Computed values

formula  space group  functional  result
CaYPt4  F-43m  r2SCAN  volume of the conventional unit cell 446.9 Å³; number of atoms in the cell 24
Ga3Al2P4Sb  Cm  PET-OMat-S (machine-learned potential)  volume of the conventional unit cell (20 atoms) 448.4 Å³
Cs2SnGeCl6  P4/mmm  PET-MAD-S 1.6 (machine-learned potential)  volume of the conventional unit cell (10 atoms) 320.5 Å³
Rh2FeAl  P4/mmm  r2SCAN  volume of the conventional unit cell 53.24 Å³; number of formula units Z 1
CdHg2C3N6  C2/m  PET-OMat-S (machine-learned potential)  volume of the conventional unit cell 346.3 Å³; number of atoms in the cell 24
Mo2GaC MAX phase  P63/mmc  PBEsol  volume of the conventional unit cell 103.9 Å³; number of formula units Z 2; volume per atom 12.99 Å³
NaCrTe2  R-3m  HSE06  volume of the conventional unit cell (hexagonal axes, Z = 3) 379.5 Å³; volume per atom 31.62 Å³
Ga2Al3NP4  R3m  GFN1-xTB (tight binding)  volume of the conventional unit cell (hexagonal axes) 600.9 Å³; number of atoms in the cell 30; volume per atom 20.03 Å³
Ta3Cr  P4/mmm  PBEsol  volume of the conventional unit cell (Z = 1) 64.18 Å³
ZnSbI  Cmcm  HSE06+D3  volume of the conventional unit cell (12 atoms) 417.3 Å³; volume per atom 34.77 Å³
Sr2CeAu6Ge6  Fmmm  r2SCAN  volume of the conventional unit cell 1262 Å³; number of atoms in the cell 60
Ti5SiSb3  P6_3/mcm  r2SCAN  volume of the conventional unit cell 317.7 Å³; number of atoms in the cell 18
Tb2Pt7In16  Cmmm  r2SCAN  volume of the conventional unit cell 1087 Å³; number of formula units Z 2
orthorhombic calcium dibromide  -  RPBE  volume of the conventional unit cell 220.4 Å³; number of formula units Z 2
NbZr2N3  P-3m1  PET-OMAD-S (machine-learned potential)  volume of the conventional unit cell (6 atoms) 68.02 Å³
Ga3SeS2  C2/m  PET-OMat-S+D3(BJ) (machine-learned potential)  volume of the conventional unit cell (24 atoms) 541.3 Å³
c-boron monophosphide  -  PBE+D3  volume of the conventional unit cell 92.45 Å³; number of formula units Z 4; volume per atom 11.56 Å³
SrLa2P2Cl2  Cc  PBE  volume of the conventional unit cell 762.8 Å³; number of formula units Z 4
alpha-ThSi2-type calcium disilicide  -  LDA  volume of the conventional unit cell 233.2 Å³; number of atoms in the cell 12
CaSiAs2S6  R-3  r2SCAN  volume of the conventional unit cell (hexagonal axes, Z = 3) 627.9 Å³
zirconium(IV) telluride  P-3m1  LDA  volume of the conventional unit cell (3 atoms) 85.62 Å³
TaTiSi  P-62m  rev-vdW-DF2  volume of the conventional unit cell 141.6 Å³; number of formula units Z 3
KHfIO6  P312  r2SCAN  volume of the conventional unit cell 146.2 Å³; number of atoms in the cell 9
Ti3Hf  P6_3/mmc  HISS  volume of the conventional unit cell 148.2 Å³; number of formula units Z 2